Simulation summary

Task: estimate the r²SCAN shifted to the HSE06 gap result for orthorhombic Ba$_2$BeO$_3$ [Cmce].
Answer: refractive index at 589 nm (along a) 1.94, refractive index at 589 nm (along b) 1.97 and refractive index at 589 nm (along c) 1.97

Q: What does DFT (r2SCAN) give for Heusler Rh$_2$MnSn?
A: The sizes of spin moments (with spin-orbit coupling, Rh) is 0.51 μB, the sizes of spin moments (with spin-orbit coupling, Mn) is 4.01 μB and the net spin moment (with spin-orbit coupling) is 5.02 μB per formula unit.

Q: What does DFT (r2SCAN) give for monoclinic Hf$_2$IrCu [P2$_1$/m]?
A: The field gradient Vzz (Cu) is 4.10 ×10²¹ V/m², the field gradient's asymmetry (Cu) is 0.53, the quadrupole coupling size (Cu) is 21.8 MHz and the highest NQR line (Cu) is 11.4 MHz.

Task: estimate the DFT (r2SCAN) result for monoclinic Ho$_2$CoGe$_2$ [C2/m].
Answer: electrons per atom (filled shells, Ho 5d) 2.2, band centre from the Fermi level (filled shells, Ho 5d) -2.48 eV, electrons per atom (filled shells, Co 3d) 7.9, band centre from the Fermi level (filled shells, Co 3d) -1.91 eV, electrons per atom (filled shells, Ge 4s) 1.3 and band centre from the Fermi level (filled shells, Ge 4s) -8.97 eV

Task: estimate the DFT (r2SCAN) result for tetragonal Sc$_4$Mg$_3$Ru [P4/mmm].
Answer: formation energy -0.22 eV per atom

Task: estimate the DFT (r2SCAN) result for BaSr2Y6O12 [P-6].
Answer: elastic constant (C11) 189 GPa, elastic constant (C12) 71.2 GPa, elastic constant (C13) 81.1 GPa, elastic constant (C33) 279 GPa and elastic constant (C44) 64.7 GPa

Task: estimate the DFT (r2SCAN) result for monoclinic Sr$_2$Rh$_2$P [C2/c].
Answer: electrons per atom (filled shells, Rh 4d) 8.7, band centre from the Fermi level (filled shells, Rh 4d) -2.34 eV, electrons per atom (filled shells, P 3p) 3.8 and band centre from the Fermi level (filled shells, P 3p) -4.33 eV

Q: What does r²SCAN with HSE06 band edges give for a substitutional F impurity at the S site in monoclinic Mg$_2$ZnS$_3$ [Cc] (Wyckoff site 4a, x = 0.38, y = 0.24, z = 0.62)?
A: The unpaired electrons (charge +1) is 0.00, the unpaired electrons (charge 0) is 1 and the unpaired electrons (charge -1) is 0.00.